Computed values

Calculations on C15 TaV2 (space group Fd-3m) with vdW-DF2 yield a M_tot per f.u. of 0.00 μ_B.
Calculations on Fe3Pd12Au (space group P4/mmm) with r²SCAN yield a net magnetic moment of 14.09 μB per formula unit.
Calculations on CsAgCuTaTe4 (space group Ama2) with r²SCAN yield a net magnetic moment of 0.00 μB per formula unit.
Calculations on tetragonal Cu2NiFe (space group I-4m2) with r²SCAN (remark: another spin order may be lower) yield a net moment per formula unit of 3.90 μB.
Calculations on tetragonal HfZnCu2Te4 (space group P-42m) with r2SCAN+rVV10 yield a net moment of 0.00 μB/formula unit.
With r2SCAN+U, we obtain for monoclinic Cr3B2O6 (space group P2/m) a magnetic moment per formula unit of 0.00 μB.
Calculations on KMgHF2 (space group Pmma) with r2SCAN+rVV10 yield a total magnetic moment of 0.00 μB per formula unit.
Calculations on tetragonal Ga3Co9Nb5Ge2 (space group I-4m2) with r²SCAN yield a net moment of 9.00 μB/formula unit.
Calculations on hessite (Ag2Te) with r²SCAN yield a total spin moment per formula unit of 0.00 μB.
Calculations on Cu2NCl (space group P3m1) with PBE (remark: another spin order may be lower) yield a total spin moment of 0.59 μB per formula unit.
With r²SCAN, we obtain for Cs2LiPO4 (space group Cmc21) a net magnetic moment of 0.00 μB per formula unit.
Calculations on monoclinic V21LuTe22Se17S3 (space group Cm) with r²SCAN (remark: the magnetic order is undecided) yield a net magnetic moment of 29.95 μB per formula unit.
With r²SCAN, we obtain for monoclinic Ta2NiZn2O8 (space group C2/c) (remark: the magnetic order is undecided) a net magnetic moment of 2.00 μB per formula unit.
Calculations on CsLa3SnTe3 (space group R3m) with r²SCAN yield a magnetic moment of 0.00 μB/formula unit.
Calculations on rhombohedral MnW3Se8 (space group R-3m) with rev-vdW-DF2 (remark: another spin order may be lower) yield a total spin moment per formula unit of 1.59 μB.
With TASK, we obtain for rhombohedral SmKSe2 (space group R-3m) (remark: other calculations of this phase find no net moment) a M_tot per f.u. of 5.0 μ_B.
With rSCAN, we obtain for VCr2O6 (space group P42/mnm) a total magnetic moment of 5.00 μB/formula unit.
Calculations on C30H16N9 (space group P-1) with HSE06+D3(BJ) (remark: another spin order may be lower) yield a total magnetic moment of 1.00 μB per formula unit.
With r²SCAN, we obtain for tetragonal WNbTi2C4 (space group I-4m2) a magnetic moment of 0.00 μB per formula unit.
With r2SCAN+rVV10, we obtain for Ag2CdBr4 (space group I-4) a net magnetic moment of 0.00 μB per formula unit.
Calculations on NaCu3Mg2Ru2O12 (space group Pn-3) with r2SCAN+U yield a total spin moment per formula unit of 0.00 μB.
With PBEsol, we obtain for In3V2As3 (space group R32) (remark: another spin order may be lower) a total spin moment per formula unit of 4.28 μB.
Calculations on orthorhombic Al2Zr2Hf2Si (space group Cmmm) with r²SCAN yield a net magnetic moment of 0.00 μB per formula unit.
With r2SCAN+U, we obtain for MnTa2O6 (space group P42/mnm) a total magnetic moment of 0.00 μB/formula unit.
With r²SCAN, we obtain for orthorhombic Sc3AsS (space group Pnma) a total spin moment of 0.00 μB/formula unit.
Calculations on tetragonal Au2K4O (space group I4/mmm) with r²SCAN yield a total magnetic moment of 0.00 μB per formula unit.
With r²SCAN, we obtain for rock salt SnAs a magnetic moment per formula unit of 0.00 μB.
Calculations on cubic InRhSr6Ba2 (space group Fm-3m) with r²SCAN yield a total magnetic moment per formula unit of 0.08 μB.
Calculations on monoclinic CrV2Te6 (space group C2/m) with vdW-DF yield a magnetic moment per formula unit of 4.89 μB.
Calculations on hexagonal FeVGe (space group P-62m) with r²SCAN (remark: another spin order may be lower) yield a M_tot per f.u. of 1.64 μ_B.
With HSE06, we obtain for NbFeNi (space group Pma2) (remark: another spin order may be lower) a total magnetic moment of 4.17 μB per formula unit.
Calculations on tetragonal Tl2MgSiP4 (space group I-42m) with r²SCAN yield a net magnetic moment of 0.00 μB/formula unit.